First-principles data

Within r²SCAN, the (110) face of PdSi3P4 (I-42m) (PdSiP2-terminated, with Si2P2 beneath, from the bulk band edges) is found to have a surface electron affinity χ of 5.1 eV. Within r²SCAN, Ti3PdO (I4/mcm) is found to have a ρλ along the worst axis of 19.4 ×10⁻¹⁶ Ω m² and a transport spin polarization of -8 %. FeMoF6 (Pmn2_1) was studied in r2SCAN+U, where its calculated band gap equals 1.1 eV. Within r2SCAN+U, K9Fe2O7 (P2_13) is found to have a formation energy from the elements of -1.5 eV/atom. Within r²SCAN, SnInWOx glass (Sn:In:W = 68:17:15) (remark: a learned potential made the glass) is found to have a static k value of 16.221. Within r2SCAN+rVV10, Ba3Ce2PaP6 (C2/m) is found to have a calculated band gap in the presence of spin-orbit coupling of 0.00 eV. C10H17Cl5ORuS2 (P-1) was studied in r2SCAN+rVV10, where its average Bader charge of Ru equals 0.91 e, its average Bader charge of H equals 0.07 e, its average Bader charge of C equals 0.10 e, its average Bader charge of O equals -1.22 e, its average Bader charge of S equals 0.02 e and its average Bader charge of Cl equals -0.37 e. Hole-type charge carriers in BiCuSF2 (Cmcm) was studied in HSE06+SOC, where its S at carrier concentration 1e+18 cm⁻³ and T = 900 K equals 731 μV/K, its S at carrier concentration 1e+19 cm⁻³ and T = 900 K equals 534 μV/K, its S at carrier concentration 1e+20 cm⁻³ and T = 900 K equals 342 μV/K and its S at carrier concentration 1e+21 cm⁻³ and T = 900 K equals 186 μV/K. Within r2SCAN+SOC, holes in Cd3ZnS4 (P-43m) is found to have a S at carrier concentration 1e+18 cm⁻³ and T = 600 K of 707 μV/K, a S at carrier concentration 1e+19 cm⁻³ and T = 600 K of 509 μV/K, a S at carrier concentration 1e+20 cm⁻³ and T = 600 K of 313 μV/K and a S at carrier concentration 1e+21 cm⁻³ and T = 600 K of 135 μV/K. Within r2SCAN+rVV10 with HSE06 band edges, the point defect Sb_Ga in chalcopyrite Ga2SbAs is found to have a trap level E_t − E_v (+/2+) of 0.36 eV, a trap depth E_c − E_t (+/2+) of 0.71 eV, a trap level E_t − E_v (0/+) of 0.68 eV and a trap depth E_c − E_t (0/+) of 0.39 eV. Within r2SCAN+rVV10 with HSE06 band edges, interstitial Te in Zn2TeSe (Cm) (in the growth that favours it most) is found to have a charge-state +2 formation energy (E_F at the VB maximum) of 2.22 eV and a charge-state +1 formation energy (E_F at the VB maximum) of 2.58 eV. AgPbBr3 (Pm) was studied in PBEsol+D3(BJ) (remark: doubtful), where its harmonic mean of the directional hole effective masses equals 1.032 m_0.